B4 MgS; r2SCAN; ∂E<sub>g</sub>/∂p 84.2 meV/GPa; computed slope of E<sub>g</sub> versus the natural logarithm of volume -5.03 eV; computed rate of change of the minimum vertical gap with the natural logarithm of volume -5.03 eV; bulk modulus (K) 59.7 GPa [experiment: MgS (Fm-3m): bulk modulus = 78.9 GPa]
C<sub>6</sub>H<sub>6</sub>N<sub>2</sub>O<sub>2</sub> (#14); r2SCAN+rVV10; ∂E<sub>g</sub>/∂p -41.5 meV/GPa; computed slope of E<sub>g</sub> versus the natural logarithm of volume 0.91 eV; computed rate of change of the minimum vertical gap with the natural logarithm of volume 0.93 eV; bulk modulus (K) 22.0 GPa
NaC<sub>2</sub>O<sub>3</sub>N<sub>2</sub>H<sub>3</sub> (#11); r2SCAN; ∂E<sub>g</sub>/∂p -43.2 meV/GPa; computed slope of E<sub>g</sub> versus the natural logarithm of volume 1.05 eV; computed rate of change of the minimum vertical gap with the natural logarithm of volume 1.05 eV; bulk modulus (K) 24.3 GPa
CoS<sub>6</sub>F<sub>2</sub> (#2); r2SCAN+rVV10; ∂E<sub>g</sub>/∂p -116 meV/GPa; computed slope of E<sub>g</sub> versus the natural logarithm of volume 2.39 eV; computed rate of change of the minimum vertical gap with the natural logarithm of volume 2.48 eV; volume dependence of the magnetic moment, ∂ln m/∂ln V 0.09; bulk modulus (K) 20.6 GPa
C<sub>22</sub>H<sub>16</sub>N<sub>2</sub>O (#1); r2SCAN+rVV10; ∂E<sub>g</sub>/∂p -90.5 meV/GPa; computed slope of E<sub>g</sub> versus the natural logarithm of volume 1.11 eV; computed rate of change of the minimum vertical gap with the natural logarithm of volume 1.10 eV; bulk modulus (K) 12.2 GPa
C<sub>9</sub>H<sub>8</sub>N<sub>4</sub> (#86); r2SCAN+rVV10; ∂E<sub>g</sub>/∂p -223 meV/GPa; computed slope of E<sub>g</sub> versus the natural logarithm of volume 2.42 eV; computed rate of change of the minimum vertical gap with the natural logarithm of volume 2.42 eV; bulk modulus (K) 10.8 GPa
C<sub>5</sub>H<sub>9</sub>N<sub>2</sub>O<sub>8</sub>Tm (#20); r2SCAN+rVV10 (remark: 4f levels left out); ∂E<sub>g</sub>/∂p -27.7 meV/GPa; computed slope of E<sub>g</sub> versus the natural logarithm of volume 1.29 eV; computed rate of change of the minimum vertical gap with the natural logarithm of volume 0.84 eV; bulk modulus (K) 46.4 GPa
Sc<sub>2</sub>Ba<sub>2</sub>O<sub>5</sub> (#62); r2SCAN; ∂E<sub>g</sub>/∂p -9.3 meV/GPa; computed slope of E<sub>g</sub> versus the natural logarithm of volume 1.00 eV; computed rate of change of the minimum vertical gap with the natural logarithm of volume 1.00 eV; bulk modulus (K) 108 GPa
BaNiO₂ (Cmcm); r2SCAN+U; ∂E<sub>g</sub>/∂p -46.3 meV/GPa; computed slope of E<sub>g</sub> versus the natural logarithm of volume 3.89 eV; computed rate of change of the minimum vertical gap with the natural logarithm of volume 3.89 eV; bulk modulus (K) 84.0 GPa
C<sub>24</sub>H<sub>28</sub>Nd<sub>2</sub>O<sub>26</sub> (#2); r2SCAN+rVV10 (remark: 4f levels left out); ∂E<sub>g</sub>/∂p -39.7 meV/GPa; computed slope of E<sub>g</sub> versus the natural logarithm of volume 0.92 eV; computed rate of change of the minimum vertical gap with the natural logarithm of volume 0.70 eV; bulk modulus (K) 23.3 GPa
HfCuF<sub>6</sub> (#225); r2SCAN; ∂E<sub>g</sub>/∂p -18.1 meV/GPa; computed slope of E<sub>g</sub> versus the natural logarithm of volume 1.60 eV; computed rate of change of the minimum vertical gap with the natural logarithm of volume 1.35 eV; volume dependence of the magnetic moment, ∂ln m/∂ln V -0.02; bulk modulus (K) 88.3 GPa
FeLuO<sub>3</sub> (#185); r2SCAN+U; ∂E<sub>g</sub>/∂p -2.1 meV/GPa; computed slope of E<sub>g</sub> versus the natural logarithm of volume 0.37 eV; computed rate of change of the minimum vertical gap with the natural logarithm of volume 0.45 eV; volume dependence of the magnetic moment, ∂ln m/∂ln V 0.09; bulk modulus (K) 178 GPa
Ag<sub>3</sub>PSe<sub>4</sub> (#218); r2SCAN; ∂E<sub>g</sub>/∂p 20.6 meV/GPa; computed slope of E<sub>g</sub> versus the natural logarithm of volume -1.06 eV; computed rate of change of the minimum vertical gap with the natural logarithm of volume -1.06 eV; bulk modulus (K) 51.7 GPa
Ag2MgSiSe4 (I-42m); r2SCAN+rVV10; ∂E<sub>g</sub>/∂p 54.8 meV/GPa; computed slope of E<sub>g</sub> versus the natural logarithm of volume -3.12 eV; computed rate of change of the minimum vertical gap with the natural logarithm of volume -2.62 eV; bulk modulus (K) 56.9 GPa
PtZnSr<sub>3</sub>O<sub>6</sub> (#167); r2SCAN; ∂E<sub>g</sub>/∂p 15.7 meV/GPa; computed slope of E<sub>g</sub> versus the natural logarithm of volume -1.90 eV; computed rate of change of the minimum vertical gap with the natural logarithm of volume -2.18 eV; bulk modulus (K) 121 GPa
CrBaO<sub>4</sub> (#63); r2SCAN; ∂E<sub>g</sub>/∂p -18.4 meV/GPa; computed slope of E<sub>g</sub> versus the natural logarithm of volume 0.80 eV; computed rate of change of the minimum vertical gap with the natural logarithm of volume 0.80 eV; bulk modulus (K) 43.5 GPa [experiment: CrBaO4 (Pnma): bulk modulus = 53 GPa]
ZnGaAlSe4 (I-4); r2SCAN; ∂E<sub>g</sub>/∂p 72.4 meV/GPa; computed slope of E<sub>g</sub> versus the natural logarithm of volume -3.23 eV; computed rate of change of the minimum vertical gap with the natural logarithm of volume -3.23 eV; bulk modulus (K) 44.6 GPa
Pa<sub>2</sub>TeO<sub>8</sub> (#12); r2SCAN; ∂E<sub>g</sub>/∂p 13.8 meV/GPa; computed slope of E<sub>g</sub> versus the natural logarithm of volume -2.06 eV; bulk modulus (K) 150 GPa
GaLaSr<sub>2</sub>O<sub>5</sub> (#69); r2SCAN; ∂E<sub>g</sub>/∂p -15.7 meV/GPa; computed slope of E<sub>g</sub> versus the natural logarithm of volume 1.67 eV; bulk modulus (K) 106 GPa
Ga<sub>2</sub>Ca<sub>2</sub>O<sub>2</sub>Se<sub>3</sub> (#164); r2SCAN+rVV10; ∂E<sub>g</sub>/∂p 24.4 meV/GPa; computed slope of E<sub>g</sub> versus the natural logarithm of volume -0.94 eV; computed rate of change of the minimum vertical gap with the natural logarithm of volume -0.94 eV; bulk modulus (K) 38.6 GPa
InYSe<sub>3</sub> (#160); r2SCAN+rVV10; ∂E<sub>g</sub>/∂p 114 meV/GPa; computed slope of E<sub>g</sub> versus the natural logarithm of volume -4.02 eV; computed rate of change of the minimum vertical gap with the natural logarithm of volume -4.02 eV; bulk modulus (K) 35.4 GPa
Li2Pt(OH)6 (P-3); r2SCAN+rVV10; ∂E<sub>g</sub>/∂p 0.5 meV/GPa; computed slope of E<sub>g</sub> versus the natural logarithm of volume -0.02 eV; computed rate of change of the minimum vertical gap with the natural logarithm of volume -0.05 eV; bulk modulus (K) 50.8 GPa
CsIF<sub>2</sub> (#194); r2SCAN; ∂E<sub>g</sub>/∂p 21.8 meV/GPa; computed slope of E<sub>g</sub> versus the natural logarithm of volume -0.28 eV; computed rate of change of the minimum vertical gap with the natural logarithm of volume -0.28 eV; bulk modulus (K) 12.8 GPa
PtK<sub>2</sub>RbO<sub>2</sub> (#58); r2SCAN; ∂E<sub>g</sub>/∂p -14.2 meV/GPa; computed slope of E<sub>g</sub> versus the natural logarithm of volume 0.36 eV; computed rate of change of the minimum vertical gap with the natural logarithm of volume 0.22 eV; volume dependence of the magnetic moment, ∂ln m/∂ln V 0.11; bulk modulus (K) 25.3 GPa